Simulation summary

| Formula | Symmetry | Theory | Result |
|---|---|---|---|
| YRhPdSb | P4/nmm | r2SCAN | unit cell volume 150.9 Å³; number of formula units Z 2 |
| AlBP2 | P-3m1 | PBE+D3(BJ) | unit cell volume 113.8 Å³; number of formula units Z 2 |
| La5Ni2Ga2Si4ClF | R3m | r2SCAN+rVV10 | unit cell volume (hexagonal axes, Z = 3) 978.3 Å³ |
| ZnCd5S5Se | P2 | Stillinger-Weber (force field) | unit cell volume (12 atoms) 292.9 Å³; volume per atom 24.41 Å³ |
| TaNbTe8 | P422 | r2SCAN | unit cell volume 302.8 Å³; number of atoms in the cell 10; volume per atom 30.28 Å³ |
| PbHgS2 | R3m | rev-vdW-DF2 | unit cell volume (hexagonal axes, Z = 3) 326.7 Å³ |
| Ag4Cl3Br | Pm-3m | PBEsol | unit cell volume 167.3 Å³; number of formula units Z 1 |
| Mn2Nb(CN)8 | P422 | r2SCAN | unit cell volume (Z = 1) 412.1 Å³; volume per atom 21.69 Å³ |
| NaLiHgSiSe4 | I-4 | PBEsol | unit cell volume 411.2 Å³; number of formula units Z 2 |
| La2Rh | P-3m1 | PET-OMat-S (machine-learned potential) | unit cell volume 101.5 Å³; number of formula units Z 1 |
| VNi5Si3 | Pnma | r2SCAN | unit cell volume 414.4 Å³; number of atoms in the cell 36; volume per atom 11.51 Å³ |
| Ge3Se2S | Pnma | r2SCAN+rVV10 | unit cell volume 548.4 Å³; number of formula units Z 4; volume per atom 22.85 Å³ |
| Li10Hg2S7 | Fmm2 | r2SCAN | unit cell volume (76 atoms) 1380 Å³ |
| Ba5PtAs2O | Cmc21 | r2SCAN+rVV10 | unit cell volume 1157 Å³; number of atoms in the cell 36 |
| Ni3Al2 | P-1 | r2SCAN | unit cell volume 229.2 Å³; number of atoms in the cell 20 |
| Mg5ZnO6 | P-4m2 | optPBE-vdW | unit cell volume 178.9 Å³; number of formula units Z 1; volume per atom 14.91 Å³ |